DFT results

| Crystal | Symmetry | Theory | Result |
|---|---|---|---|
| ordered AlP₀.₅As₀.₅ | No. 160 | DFT (r2SCAN) | cell volume V (hexagonal axes, 12 atoms) 260.8 Å³ |
| chromium titanium vanadium oxide CrTiV₂O₆ | No. 146 | r²SCAN+rVV10 | cell volume V (hexagonal axes) 299.1 Å³; number of atoms in the cell 30; volume per atom 9.970 Å³ |
| ordered Ga₀.₅Al₀.₅P₀.₅Sb₀.₅ | No. 160 | DFT (PBEsol) | conventional cell volume (hexagonal axes, 12 atoms) 291.8 Å³ |
| intermetallic HfPtNiZn | No. 44 | PET-OMat-S (machine-learned potential) | cell volume V (Z = 2) 123.0 Å³ |
| intermetallic LaIn₂ | No. 65 | hybrid DFT (HSE06) | unit cell volume 168.1 Å³; number of formula units Z 2 |
| KVO2 | I-42d | DFT (PBE) | unit-cell volume 257.4 Å³; number of atoms in the cell 16 |
| GeSi5 | I-4m2 | PET-OMat-S (machine-learned potential) | conventional cell volume (Z = 2) 250.6 Å³ |
| B2 BePd | - | MS2 | cell volume V 21.93 Å³; number of atoms in the cell 2 |
| CaMgAgAuZn | C2221 | DFT (PBEsol) | volume of the unit cell 413.9 Å³; number of formula units Z 4 |
| Ta2Mo | Fmmm | r²SCAN+SOC | cell volume 205.8 Å³; number of formula units Z 4; volume per atom 17.15 Å³ |
| intermetallic AgPtCu₆ | No. 187 | DFT (PBE) | cell volume V (8 atoms) 104.7 Å³; volume per atom 13.09 Å³ |
| intermetallic Pt₃Fe | No. 65 | DFT (PBEsol) | volume of the unit cell 114.8 Å³; number of formula units Z 2; volume per atom 14.34 Å³ |
| ordered B₂Te₀.₅Se₂.₅ | No. 1 | r²SCAN+rVV10 | unit cell volume 257.8 Å³; number of atoms in the cell 10 |
| hafnium zirconium titanium oxide HfZrTiO₆ | No. 156 | CHGNet 0.3.0 (machine-learned potential) | cell volume (9 atoms) 95.30 Å³; volume per atom 10.59 Å³ |
| ZnGePSb | No. 9 | MACE-MPA-0 (machine-learned potential) | unit cell volume 390.0 Å³; number of atoms in the cell 16 |
| CuTe₂Cl | No. 54 | r²SCAN+rVV10 | cell volume 425.0 Å³; number of atoms in the cell 16 |